Formula	Space group	Theory	Result
CsTlO2	C2/m, #12	rMS-RPBEl	cell volume V 153.6 Å³; number of formula units Z 2
Hf3N2	R3m, #160	vdW-DF-C09	cell volume V (hexagonal axes, 15 atoms) 205.8 Å³; volume per atom 13.72 Å³
Ag6InSi	P4/mmm, #123	LDA	cell volume V 132.6 Å³; number of atoms in the cell 8
Hf3NbO8	Pm-3m, #221	r²SCAN	cell volume V 126.6 Å³; number of atoms in the cell 12; volume per atom 10.55 Å³
Sr2Cu	C2/m, #12	SevenNet-l3i5 (machine-learned potential)	cell volume V 468.4 Å³; number of atoms in the cell 12
indium orthoniobate	C2/m, #12	r²SCAN	cell volume V (Z = 8) 684.5 Å³
beryllium selenate	I-4, #82	r²SCAN	cell volume V 154.3 Å³; number of formula units Z 2
CeRhAs	Pnma, #62	HSE	cell volume V (Z = 4) 255.8 Å³; volume per atom 21.32 Å³
Na4Mn3PaSe8	R-3m, #166	r²SCAN	cell volume V (hexagonal axes, 48 atoms) 1111 Å³
LaCuGa3	I4mm, #107	r²SCAN	cell volume V (Z = 2) 190.5 Å³
Ba2ZrSnO6	I4/m, #87	LDA	cell volume V 279.7 Å³; number of atoms in the cell 20
Sc3Ru2Si3	Cmcm, #63	r²SCAN	cell volume V 537.9 Å³; number of formula units Z 4
La2YRh2	R-3, #148	r2SCAN+rVV10	cell volume V (hexagonal axes) 1130 Å³; number of formula units Z 9
CsRbLi2Hg2Te4	Cmm2, #35	AM05	cell volume V 677.1 Å³; number of formula units Z 2; volume per atom 33.85 Å³
PbSn4MgSe6	P2/m, #10	optB88-vdW	cell volume V (Z = 1) 335.2 Å³
MoReTe4	P-6m2, #187	vdW-DF-cx	cell volume V (Z = 1) 149.7 Å³